First-principles data

CaIrGa4 (space group Pmma) / r²SCAN / bare Drude plasma energy: 3.79 eV / smallest principal Drude plasma energy ħω_p: 3.26 eV / lowest bulk plasmon energy: 14.54 eV / absorptance averaged over the solar spectrum in the opaque limit: 46 % / luminous transmittance T_lum for a 10 nm thin film: 14 % / energy width ΔE of the hyperbolic window: 0.00 eV
Ni2CuGa2 (space group P4/mbm) / r²SCAN / bare Drude plasma energy: 4.97 eV / smallest principal Drude plasma energy ħω_p: 4.66 eV / lowest bulk plasmon energy: 14.84 eV / absorptance averaged over the solar spectrum in the opaque limit: 45 % / luminous transmittance T_lum for a 10 nm thin film: 27 % / energy width ΔE of the hyperbolic window: 0.00 eV
ThPt4Ge12 (space group Im-3) / r²SCAN / bare Drude plasma energy: 3.50 eV / lowest bulk plasmon energy: 17.37 eV / absorptance averaged over the solar spectrum in the opaque limit: 42 % / luminous transmittance T_lum for a 10 nm thin film: 20 % / average interband dielectric loss factor ε″ over the 800–2500 nm band: 40
CoB (space group Cmcm) / r²SCAN / bare Drude plasma energy: 3.41 eV / lowest bulk plasmon energy: 11.95 eV / absorptance averaged over the solar spectrum in the opaque limit: 48 % / luminous transmittance T_lum for a 10 nm thin film: 19 % / average interband dielectric loss factor ε″ over the 800–2500 nm band: 23